DFT results

formula & symmetry & functional & remark & result \\
\hline
HfPI & Pmmn & r2SCAN+D4 & - & cell volume V (6 atoms) 177.2 Å³ \\
monoclinic TiTa$_2$Nb$_2$N$_5$ & C2/m & MACE-MPA-0 (machine-learned potential) & - & cell volume V (20 atoms) 213.8 Å³ \\
triclinic ZrAuCl$_6$ & P$\bar{1}$ & r2SCAN+D3(BJ)-ATM & - & cell volume V 202.5 Å³; number of formula units Z 1 \\
rhombohedral Pb$_4$SSe$_3$ & R$\bar{3}$m & r2SCAN50+SOC & - & cell volume V (hexagonal axes) 674.4 Å³; number of atoms in the cell 24; volume per atom 28.10 Å³ \\
TiAl2 & Fm-3m & EAM (force field) & - & cell volume V (Z = 4) 255.1 Å³ \\
tetragonal LaYPt$_2$B$_2$N$_2$ & P4mm & DFT-r2SCAN & - & cell volume V (8 atoms) 110.6 Å³ \\
hcp La & P63/mmc & TPSS & - & cell volume V 72.63 Å³; number of atoms in the cell 2 \\
monoclinic W$_3$TaSi$_5$ & Cm & DFT-r2SCAN & - & cell volume V (Z = 2) 260.2 Å³; volume per atom 14.45 Å³ \\
tetragonal AlMoO(PO$_4$)$_2$ & P4/ncc & r2SCAN+U & - & cell volume V 676.0 Å³; number of atoms in the cell 52; volume per atom 13.00 Å³ \\
Ge3C & P3m1 & TM & - & cell volume V (Z = 1) 67.35 Å³; volume per atom 16.84 Å³ \\
monoclinic Cu$_2$MgIn$_2$S$_5$ & Cm & DFT-r2SCAN & - & cell volume V (Z = 2) 430.4 Å³; volume per atom 21.52 Å³ \\
orthorhombic LaLuAg$_2$O$_2$ & Imma & DFT-HSE06 & - & cell volume V (24 atoms) 476.9 Å³; volume per atom 19.87 Å³ \\
monoclinic SrPbNb$_4$O$_{12}$ & P2/m & DFT-r2SCAN & - & cell volume V (Z = 1) 242.6 Å³ \\
maricite-type NaNiPO$_4$ & - & r2SCAN+U & - & cell volume V (Z = 4) 293.7 Å³ \\
ZnCo5Hf2B2 & P4/mbm & DFT-r2SCAN & - & cell volume V (20 atoms) 225.4 Å³ \\
orthorhombic Y$_2$Sc$_2$InGa$_2$N$_7$ & Imm2 & MACE-MPA-0 (machine-learned potential) & - & cell volume V 341.9 Å³; number of atoms in the cell 28; volume per atom 12.21 Å³ \\
tetragonal Nb$_4$FeSi$_3$ & I4/mcm & DFT-r2SCAN & - & cell volume V (Z = 4) 483.2 Å³ \\
orthorhombic MgSiO$_3$ perovskite & - & SG4 & - & cell volume V (20 atoms) 163.1 Å³ \\
triclinic Ca$_3$Al$_3$N$_5$ & P$\bar{1}$ & DFT-r2SCAN & - & cell volume V 290.4 Å³; number of formula units Z 2 \\
tetragonal LaFeGa$_5$ & P4/mmm & MACE-MPA-0 (machine-learned potential) & not the ground state & cell volume V (7 atoms) 133.3 Å³ \\
tetragonal MnFePt$_2$ & P4/mmm & DFT-r2SCAN & - & cell volume V (4 atoms) 57.12 Å³ \\
hexagonal Ir$_2$Co$_3$Al$_5$ & P$\bar{6}$m2 & PET-OMat-S (machine-learned potential) & - & cell volume V 140.8 Å³; number of formula units Z 1; volume per atom 14.08 Å³ \\
trigonal SrIn$_2$Sn$_2$ & P$\bar{3}$m1 & DFT-r2SCAN & - & cell volume V 158.5 Å³; number of atoms in the cell 5 \\
triclinic CuTiO$_3$ & P$\bar{1}$ & r2SCAN+U & - & cell volume V (Z = 2) 105.1 Å³ \\
rhombohedral CdZnSn$_2$O$_6$ & R3 & DFT-r2SCAN & - & cell volume V (hexagonal axes) 364.6 Å³; number of atoms in the cell 30 \\
FeSrBa2Se6 & I4/m & DFT-r2SCAN & - & cell volume V (Z = 2) 588.2 Å³; volume per atom 29.41 Å³ \\
tetragonal CaAu$_2$Ga$_2$ & I4/mmm & DFT-r2SCAN & - & cell volume V 204.0 Å³; number of formula units Z 2 \\
trigonal Al$_6$PAs$_2$Sb$_3$ & P3m1 & DFT-PBEsol & - & cell volume V (12 atoms) 305.6 Å³ \\
monoclinic Ga$_3$AlSbP$_3$ & Pm & r2SCAN+rVV10 & - & cell volume V 176.7 Å³; number of atoms in the cell 8; volume per atom 22.08 Å³ \\
ζ-Ta$_4$C$_3$ & R$\bar{3}$m & DFT-PBEsol & - & cell volume V (hexagonal axes, Z = 3) 254.0 Å³ \\
rhombohedral Ti$_2$Co$_3$Zn & R$\bar{3}$m & DFT-PBEsol & - & cell volume V (hexagonal axes, 18 atoms) 221.3 Å³; volume per atom 12.30 Å³ \\
Sc4ZrTiIn6 & I4/mmm & DFT-PBEsol & - & cell volume V (24 atoms) 502.1 Å³ \\